Calculated properties

Within r²SCAN, monoclinic RhIr2Pt2 in C2/m is found to have a C11 of 524 GPa, a C12 of 234 GPa, a C13 of 195 GPa, a C22 of 484 GPa, a C23 of 235 GPa and a C33 of 510 GPa. Within r²SCAN, orthorhombic Zr2TiIr2In3 in Amm2 is found to have a C44 of 55.3 GPa, a C55 of 77.3 GPa and a C66 of 76.0 GPa. Within r²SCAN, cubic ZnNi5Se8 in F-43m is found to have a C11 of 113 GPa, a C12 of 66.6 GPa and a C44 of 35.3 GPa. Within r²SCAN, tetragonal Ru2HfAl in P4/mmm is found to have a C11 of 381 GPa, a C12 of 118 GPa, a C13 of 127 GPa, a C33 of 402 GPa, a C44 of 70.8 GPa and a C66 of 103 GPa. Within r²SCAN+rVV10, La6BiAs3Te2 in C2/m is found to have a C46 of -10.3 GPa. orthorhombic BaMg5Ga2 in Immm was studied in r²SCAN, where its C11 equals 68.9 GPa, its C12 equals 21.5 GPa, its C13 equals 26.8 GPa, its C22 equals 86.4 GPa, its C23 equals 13.4 GPa and its C33 equals 76.0 GPa. tetragonal LaY(AsO4)2 in I-4 was studied in r²SCAN, where its C16 equals 26.7 GPa. Within r²SCAN, triclinic LaMnN3 in P-1 is found to have a C45 of 1.4 GPa, a C46 of -0.9 GPa and a C56 of -3.7 GPa. Within r²SCAN+U, monoclinic MgCrF4 in C2/c is found to have a C11 of 172 GPa, a C12 of 33.7 GPa, a C13 of 63.5 GPa, a C22 of 58.4 GPa, a C23 of 39.2 GPa and a C33 of 150 GPa. Within r²SCAN+rVV10, trigonal Bi2Se3 in P-3m1 is found to have a C11 of 77.2 GPa, a C12 of 26.9 GPa, a C13 of 18.2 GPa, a C33 of 38.7 GPa, a C44 of 10.1 GPa and a C14 of -0.6 GPa. güggenite (Cu2MgO3) was studied in r²SCAN, where its C11 equals 358 GPa, its C12 equals 86.2 GPa, its C13 equals 77.0 GPa, its C22 equals 173 GPa, its C23 equals 49.9 GPa and its C33 equals 143 GPa. Within r²SCAN+rVV10, BaAsS2 in P21/c is found to have a C46 of 3.2 GPa.